YPaRh₂ (P2₁/m)
functional: r²SCAN
theoretical density: 10.20 g cm⁻³
energy above the convex hull of competing phases: -25 meV per atom
E_coh: 6.26 eV atom⁻¹
N(EF): 0.62 per eV per atom

BaPdPt₂O₆ (Cmmm)
functional: r²SCAN
theoretical density: 9.395 g cm⁻³
average nearest-neighbor distance: 2.083 angstrom
cell parameter a: 7.457 angstrom
length of lattice vector b: 10.68 angstrom
c-axis length: 3.240 angstrom
mean distance between the barium site and the 8 closest atoms: 2.613 angstrom

CsCl-type neptunium arsenide
functional: r²SCAN
remark: elastically unstable
theoretical density: 11.3 g cm⁻³

FeCo₂Si₃ (Cmmm)
functional: r²SCAN
theoretical density: 6.87 g cm⁻³
energy above the convex hull of competing phases: 104 meV per atom
E_coh: 5.01 eV atom⁻¹
N(EF): 0.23 per eV per atom

amorphous Al42Y36Si14Ta8 oxide
functional: a learned potential
mass per unit volume: 4.274 g cm⁻³
number of atoms per unit volume: 77.382 atoms/nm³
cation coordination number (average): 5.269

BaPd₅Sb₄ (P4/n)
functional: r²SCAN
theoretical density: 7.91 g cm⁻³
energy above the convex hull of competing phases: 95 meV per atom
E_coh: 3.83 eV atom⁻¹
N(EF): 0.47 per eV per atom

MgZr₄C₃ (R3̄m)
functional: r²SCAN
theoretical density: 5.50 g cm⁻³
energy above the convex hull of competing phases: 16 meV per atom
E_coh: 6.71 eV atom⁻¹
N(EF): 0.30 per eV per atom

MgCuAl2GeAs3S2 (C222)
functional: r²SCAN
theoretical density: 3.87 g cm⁻³
energy above the convex hull of competing phases: 145 meV per atom
E_coh: 3.71 eV atom⁻¹

zinc-blende ZnS (F-43m), +2% uniaxial strain along [001]
functional: r²SCAN
theoretical density: 4.114 g cm⁻³
average nearest-neighbor distance: 2.338 angstrom
minimum distance from S to its nearest neighbors: 2.338 angstrom
maximum first-shell bond length around sulfur: 2.338 angstrom
avg. transverse strain εT: -0.733 %
lab value: unstrained ZnS (sphalerite, F-43m): density = 4 g/cm³ (specific gravity)

Lu₂Co₂Al (Immm)
functional: r²SCAN
theoretical density: 9.607 g cm⁻³
average nearest-neighbor distance: 2.571 angstrom
cell parameter a: 3.946 angstrom
length of lattice vector b: 5.352 angstrom
c-axis length: 8.099 angstrom
mean distance between the cobalt site and the 10 closest atoms: 2.728 angstrom

FePt₅ (Cmmm)
functional: r2SCAN+rVV10
theoretical density: 19.38 g cm⁻³
energy above the convex hull of competing phases: -2 meV per atom
E_coh: 6.14 eV atom⁻¹
N(EF): 0.72 per eV per atom

Cd₃Sn (I4/mmm)
functional: r2SCAN+rVV10
theoretical density: 8.31 g cm⁻³
E_coh: 1.78 eV atom⁻¹
N(EF): 0.381 per eV per atom

amorphous Ge₅In₆Se₈₉
functional: r2SCAN+rVV10
remark: a learned potential made the glass
mass per unit volume: 4.42 g cm⁻³

ScInSe₂ (R3̄m)
functional: r2SCAN+rVV10
theoretical density: 5.26 g cm⁻³
energy above the convex hull of competing phases: 35 meV per atom
E_coh: 4.42 eV atom⁻¹

ThAsS (P4/nmm)
functional: rev-vdW-DF2
theoretical density: 8.42 g cm⁻³
energy above the convex hull of competing phases: 0 meV per atom
N(EF): 0.34 per eV per atom

LiSr₃AlSb₂Se₂ (P2₁/c)
functional: r²SCAN
theoretical density: 4.39 g cm⁻³
energy above the convex hull of competing phases: -4 meV per atom
E_coh: 3.81 eV atom⁻¹

amorphous Zr₀.₉₁Hf₀.₀₉O₂
functional: r2SCAN+rVV10
remark: a learned potential made the glass
density (d): 5.953 g cm⁻³
Young's modulus (Y): 153.481 GPa
avg. CN of cations: 6.551
mean bond distance: 2.133 angstrom
formation energy: -3.676 eV atom⁻¹

Sr₂Co₂ScN₃ (Pmc2₁)
functional: r²SCAN
theoretical density: 4.76 g cm⁻³
energy above the convex hull of competing phases: 90 meV per atom
E_coh: 4.83 eV atom⁻¹

amorphous Hf₀.₇Al₀.₃OxNy (N/(N+O) = 0.32)
functional: r2SCAN+rVV10
remark: a learned potential made the glass
mass per unit volume: 8.34 g cm⁻³

In₂S (indium(I) sulfide) (P3̄m1)
functional: GGA-PBEsol
theoretical density: 5.30 g cm⁻³
energy above the convex hull of competing phases: 74 meV per atom
N(EF): 0.10 per eV per atom
lab value: In2S (phase not stated): density = 5.87 g/cm³

Cs₆Hg₃F₂ (P4/mbm)
functional: r2SCAN+rVV10
theoretical density: 5.40 g cm⁻³
energy above the convex hull of competing phases: 144 meV per atom
E_coh: 1.84 eV atom⁻¹
N(EF): 0.56 per eV per atom

amorphous Al₀.₉₁Y₀.₀₉O₁.₅
functional: r2SCAN+rVV10
remark: a learned potential made the glass
density (d): 3.426 g cm⁻³
Young's modulus (Y): 154.677 GPa
avg. CN of cations: 4.800
mean bond distance: 1.873 angstrom
formation energy: -3.289 eV atom⁻¹

Ag2GaTe3 (Imm2)
functional: r2SCAN+rVV10
theoretical density: 6.15 g cm⁻³
energy above the convex hull of competing phases: 52 meV per atom
E_coh: 2.98 eV atom⁻¹
N(EF): 0.52 per eV per atom

TaRhNi₄ (F4̄3m), (001) plane strained biaxially by -1.5%
functional: r²SCAN
theoretical density: 12.26 g cm⁻³
average nearest-neighbor distance: 2.421 angstrom
minimum distance from Rh to its nearest neighbors: 2.696 angstrom
maximum first-shell bond length around rhodium: 2.836 angstrom
ε⊥ (normal to the (001) plane): 1.316 %